When Fm-3m NaCl(100) on P-43m Cu3TaS4(100) is calculated with r2SCAN+rVV10, the shortest distance across the interface is 2.40 Å.

When hexagonal TaB2(10-11) on a cubic Lu2O3(110) substrate is calculated with r2SCAN+rVV10, the shortest distance across the interface is 1.47 Å and the interface dipole is 2.01 eV.

When orthorhombic Zn2SnO4(001) [spinel (100)] on an orthorhombic MoO3(100) substrate is calculated with r2SCAN+rVV10, the shortest distance across the interface is 2.07 Å.

We ran r2SCAN+rVV10 on Fm-3m Au(100) on I-4 ZnGa2Se4(001) and found that its shortest distance across the interface is 2.54 Å and its interface dipole is -0.578 eV.

We ran r2SCAN+rVV10 on hexagonal WN(10-12) on a tetragonal Pb2ZrTiO6(110) [perovskite (100)] substrate and found that its shortest distance across the interface is 1.93 Å and its interface dipole is 1.36 eV.

When α-Ga(001) on a hexagonal ZnS(0001)A [4H polytype] substrate is calculated with r2SCAN+rVV10, the shortest distance across the interface is 2.32 Å and the interface dipole is -0.98 eV.

We ran r2SCAN+rVV10 on bcc Nb(100) on a cubic SrO(100) substrate and found that its shortest distance across the interface is 2.23 Å and its interface dipole is 3.10 eV.

We ran r2SCAN+rVV10 on MAX-phase Ti2AlN(0001) on a cubic Cu3NbS4(110) substrate and found that its shortest distance across the interface is 2.34 Å.

When cubic RuAl(110) on an orthorhombic AlO2H(100) substrate is calculated with r2SCAN+rVV10, the shortest distance across the interface is 2.31 Å and the interface dipole is 1.81 eV.

When Fm-3m NiSi2(110) on P-3m1 Mg3Nb6O11(11-20) is calculated with r2SCAN+rVV10, the shortest distance across the interface is 1.69 Å and the interface dipole is 1.30 eV.

When hexagonal ZrB2(0001) on an orthorhombic BaCl2(001) substrate, fit 3 is calculated with r2SCAN+rVV10, the shortest distance across the interface is 2.68 Å and the interface dipole is 3.18 eV.

When cubic Ir(100) on a TiO2(112) [I4_1/amd] substrate is calculated with r2SCAN+rVV10, the shortest distance across the interface is 2.04 Å and the interface dipole is 0.16 eV.

When rhombohedral Y2C(10-14) on an orthorhombic ScAlN2(010) [wurtzite (10-10)] substrate is calculated with r2SCAN+rVV10, the shortest distance across the interface is 2.26 Å and the interface dipole is 1.50 eV.

When hexagonal Ti(10-10) on a hexagonal MgTe(10-10) substrate is calculated with r2SCAN+rVV10, the shortest distance across the interface is 2.67 Å and the interface dipole is -0.0224 eV.

We ran r2SCAN+rVV10 on Fd-3m YIr2(100) on Pmc21 AlGaN2(100) [wurtzite (11-20)] and found that its shortest distance across the interface is 2.13 Å and its interface dipole is 0.04 eV.

When P-3m1 PtSe2(0001) on Fm-3m CaF2(111) is calculated with r2SCAN+rVV10, the shortest distance across the interface is 3.27 Å and the interface dipole is -0.135 eV.

We ran r2SCAN+rVV10 on orthorhombic NiGe(101) on a tetragonal TeO2(110) substrate and found that its shortest distance across the interface is 1.83 Å and its interface dipole is 0.22 eV.

We ran r2SCAN+rVV10 on I4/mmm HfH2(112) on P-4m2 InGaP2(100) [zincblende (110)] and found that its shortest distance across the interface is 2.48 Å and its interface dipole is -1.66 eV.

We ran r2SCAN+rVV10 on cubic TiN(100) on a cubic BaO(100) substrate and found that its shortest distance across the interface is 1.95 Å and its interface dipole is 1.97 eV.

When cubic C(110) on an orthorhombic antiperovskite Sr3SiO(100) substrate is calculated with r2SCAN+rVV10, the shortest distance across the interface is 2.70 Å.

We ran r2SCAN+rVV10 on hexagonal NbAu2(11-20) on a cubic PoO2(110) substrate and found that its shortest distance across the interface is 1.79 Å.

We ran r2SCAN+rVV10 on tetragonal TiAl(001) on a rhombohedral AgInO2(01-12) substrate and found that its shortest distance across the interface is 1.84 Å and its interface dipole is 0.314 eV.

When L10 MnPt(101) on a TiO2(100) [P4_2/mnm] substrate is calculated with r2SCAN+rVV10, the shortest distance across the interface is 1.90 Å and the interface dipole is -0.65 eV.

We ran r2SCAN+rVV10 on F-43m AlSb(100) on Fd-3m Si(100), fit 2 and found that its shortest distance across the interface is 2.40 Å and its interface dipole is -0.258 eV.